First-principles data

Formula	Symmetry	Theory	Result
Zr3GeO8	No. 47	LAK	unit cell volume 148.1 Å³; number of formula units Z 1
InPbO2	No. 123	revPBE+D3(BJ)	unit cell volume 66.03 Å³; number of formula units Z 1
MgZr3N4	No. 221	r2SCAN meta-GGA	unit cell volume (8 atoms) 93.47 Å³; volume per atom 11.68 Å³
LiCrV(PO4)2(OH)2	No. 1	r2SCAN+U	unit cell volume (Z = 1) 172.9 Å³
WCo7Rh	Imm2	MACE-MPA-0 (machine-learned potential)	unit cell volume (Z = 2) 210.8 Å³; volume per atom 11.71 Å³
TiSiCO6	No. 3	DFT (PBE)	unit cell volume 122.5 Å³; number of formula units Z 1; volume per atom 13.61 Å³
Ta6SiC2	P-6	MS-B86bl	unit cell volume (9 atoms) 126.8 Å³; volume per atom 14.09 Å³
LiMn2RhN	No. 123	r2SCAN meta-GGA	unit cell volume 57.45 Å³; number of atoms in the cell 5
alpha-Tl2TeO3	Pban	r2SCAN+rVV10	unit cell volume (48 atoms) 937.9 Å³
ZrPd8	No. 139	GFN1-xTB (tight binding)	unit cell volume (Z = 2) 298.5 Å³
B1 NaH	-	r2SCAN+D3	unit cell volume 106.5 Å³; number of formula units Z 4
HfZr3O8	Pmm2	CHGNet 0.3.0 (machine-learned potential)	unit cell volume 139.4 Å³; number of atoms in the cell 12
Pb2TaNbO7	No. 38	DFT (PBEsol)	unit cell volume 614.1 Å³; number of formula units Z 4; volume per atom 13.96 Å³
gamma TiAl	-	DFT (PBEsol)	unit cell volume 31.56 Å³; number of atoms in the cell 2
In3Al2AsSb4	No. 160	AM05	unit cell volume (hexagonal axes) 940.6 Å³; number of formula units Z 3
Sr3Al2As4	No. 12	DFT (PBEsol)	unit cell volume (Z = 2) 464.4 Å³
HfZrO4	Cmmm	SevenNet-l3i5 (machine-learned potential)	unit cell volume 156.4 Å³; number of atoms in the cell 12
Hf4ZrS8Te2	No. 12	r2SCAN+D3(BJ)	unit cell volume (30 atoms) 747.6 Å³
D022 VNi3	-	MEAM (force field)	unit cell volume 96.00 Å³; number of formula units Z 2
NdMnReO6	No. 149	r2SCAN+U	unit cell volume 120.6 Å³; number of formula units Z 1; volume per atom 13.40 Å³
In2GaAsSb2	No. 115	SOGGA11	unit cell volume (12 atoms) 373.7 Å³
CeAg2Cd	No. 225	SevenNet-0 (machine-learned potential)	unit cell volume (16 atoms) 364.5 Å³
CuZr7O16	No. 1	PBE0	unit cell volume (24 atoms) 270.5 Å³
BaMg2	No. 227	r2SCAN meta-GGA	unit cell volume 822.7 Å³; number of formula units Z 8